Calculated properties

PbF3 in #132 | HSE06+D3 | unit cell volume: 253.6 Å³ | number of atoms in the cell: 16
GaScO3 in #62 | MACE-MPA-0 (machine-learned potential) | unit cell volume (20 atoms): 207.1 Å³
Pd3Te2 in #155 | PET-OMat-S (machine-learned potential) | unit-cell volume (hexagonal axes, 15 atoms): 329.2 Å³ | volume per atom: 21.95 Å³
Hg4In4Pb9 in I4/m | r²SCAN | volume of the unit cell: 973.1 Å³ | number of formula units Z: 2
V2Os3 in I4/mmm | GGA-PBEsol | unit cell volume: 135.9 Å³ | number of atoms in the cell: 10 | volume per atom: 13.59 Å³
Ga2SrSe4 in #97 | GGA-PBEsol | unit-cell volume: 362.5 Å³ | number of atoms in the cell: 14
ZrTi2 in P6/mmm | GGA-PBE | cell volume: 58.53 Å³ | number of atoms in the cell: 3
Cd2SnTe3 in #139 | PET-MAD-S 1.6 (machine-learned potential) | unit cell volume: 353.9 Å³ | number of atoms in the cell: 12 | volume per atom: 29.49 Å³
Rh5WTi6 in #65 | r²SCAN | unit-cell volume (24 atoms): 356.4 Å³
Mg2Pd2Sn in P4/mbm | r²SCAN | volume of the conventional unit cell (10 atoms): 178.7 Å³ | volume per atom: 17.87 Å³
La3AsPSe in #15 | r²SCAN | cell volume V: 688.4 Å³ | number of formula units Z: 4 | volume per atom: 28.68 Å³
CoTcLa6 in #162 | r2SCAN+rVV10 | unit cell volume: 248.5 Å³ | number of atoms in the cell: 8 | volume per atom: 31.06 Å³
MoTiK2O6 in #123 | r²SCAN | unit cell volume (Z = 1): 120.7 Å³
CrPd3Cu3 in P63/m | GGA-PBEsol (remark: not the ground state) | volume of the unit cell (Z = 2): 184.1 Å³
Co4Rh in #87 | HSE | cell volume: 121.1 Å³ | number of formula units Z: 2 | volume per atom: 12.11 Å³
Al2ZrGe in #139 | DFT-LDA | volume of the conventional unit cell: 133.1 Å³ | number of formula units Z: 2
ReTa4 in #87 | PET-OMat-S (machine-learned potential) | cell volume (Z = 2): 175.1 Å³ | volume per atom: 17.51 Å³
CuCeGe in #194 | r²SCAN | unit cell volume: 127.1 Å³ | number of atoms in the cell: 6
AlGa2In3N6 in #156 | PET-OMat-S (machine-learned potential) | volume of the unit cell: 164.2 Å³ | number of formula units Z: 1
GeC3 in #115 | PBEsol+D3 | unit cell volume (Z = 1): 34.06 Å³
NbCuAuAgTe4 in #16 | HISS | unit cell volume (Z = 1): 244.8 Å³ | volume per atom: 30.61 Å³
SrPbTe2 in R-3m | r²SCAN | cell volume V (hexagonal axes, Z = 3): 438.4 Å³ | volume per atom: 36.53 Å³
GaO in #44 | GGA-PBEsol | conventional cell volume: 122.8 Å³ | number of formula units Z: 4 | volume per atom: 15.35 Å³
Th2NAsO in Cm | HSE | volume of the conventional unit cell: 790.0 Å³ | number of formula units Z: 8 | volume per atom: 19.75 Å³
Sn2AgSe3 in #12 | r2SCAN+rVV10 | cell volume: 576.5 Å³ | number of formula units Z: 4
SnCu2BaS4 in #152 | r²SCAN | unit-cell volume (Z = 3): 555.8 Å³ | volume per atom: 23.16 Å³
BeThN2 in Cmcm | r²SCAN | cell volume V (16 atoms): 188.6 Å³
GaInSbAs in #129 | GAM | volume of the unit cell: 225.8 Å³ | number of formula units Z: 2
Ga2SeS in #160 | PBE+D3(BJ) | unit cell volume (hexagonal axes, 12 atoms): 277.3 Å³
PdScMg2 in #216 | r²SCAN | volume of the unit cell (Z = 4): 300.6 Å³
BiScTe3 in P21/m | r2SCAN+rVV10 | cell volume V (Z = 2): 329.3 Å³
Ga2CaAs2 in #166 | r2SCAN-L | volume of the conventional unit cell (hexagonal axes): 344.1 Å³ | number of formula units Z: 3 | volume per atom: 22.94 Å³